At the r2SCAN meta-GGA level, Ba4Ta2O9 in P321 (temperature: 100) shows a lattice thermal conductivity along c at 100 K by the Boltzmann equation in r2SCAN of 4.27 W/(m K).